Simulation summary

Within r2SCAN+rVV10 with HSE06 band edges, P-62m Pt2Ge(10-10) on R-3m SrZrN2(10-14) (remark: this method failed a lab check: a barrier's change between two metals on one substrate) is found to have an n-SBH of 0.12 eV and a p-SBH of 1.03 eV. Be2Cs2MgS4 (C2/m, no. 12) was studied in r²SCAN, where its m_h* along b equals 0.44 m0, its m_h* (5° from c) equals 6.8 m0 and its hole effective mass at 5° from the normal to the bc plane equals 36 m0. Within r2SCAN+rVV10, RhS3Si (R-3, no. 148) is found to have a K_0 of 50 GPa. Within GGA-PBEsol, Cd2HgS5Zn2 (Cm, no. 8) is found to have a directionally averaged hole effective mass (harmonic mean) of 0.264 m0, a modulus of rigidity (Hill average) of 22.41 GPa, an aggregate Young's modulus Y (VRH) of 60.50 GPa, a ν (Hill average) of 0.350 and an aggregate compressional wave velocity V_P of 4.277 km/s. Li9NS3 (Pm-3m, no. 221) was studied in r²SCAN, where its K/μ equals 1.17, its compressional wave velocity equals 7.86 km/s, its shear wave velocity equals 4.97 km/s, its v_m equals 5.47 km/s, its T_D equals 698 K and its minimum lattice thermal conductivity κ_min equals 1.8 W/(m K). A neutral chromium vacancy in Cr4Mo (I4/m, no. 87) (25-atom cell, Mo-rich) was studied in HSE (remark: doubtful: it includes the strain energy of another functional's geometry), where its defect formation energy equals 3.7 eV. Within r2SCAN-L, the (001) facet of Co5Se8 (F-43m, no. 216) (9.7 Å film) is found to have a workfunction of 5.0 eV. CaAg2GeS4 (I-42m) was studied in r²SCAN, where its pressure derivative of the band gap equals 5.6 meV/GPa, its calculated volume deformation potential of the band gap a_V equals -0.29 eV, its calculated dE_g^dir/d ln V equals 2.23 eV and its bulk modulus equals 52.0 GPa. Within HSE, AcCuO3Rb (C2/m, no. 12) is found to have a largest sphere-integrated Cu moment magnitude of 0.63 μ_B. Within r2SCAN+U, Ba2GdO6Pu (Fm-3m, no. 225) is found to have a ΔH_f of -3.3 eV atom⁻¹. Within r2SCAN with HSE06 band edges, the ZnO(0001)/YRh2 interface (remark: this method failed its lab check) is found to have an n-SBH of -1.53 eV and a p-SBH of 4.02 eV. Ti3Ir2Au3 (P-62m) was studied in r²SCAN, where its Fermi-level density of states equals 0.64 per eV per atom.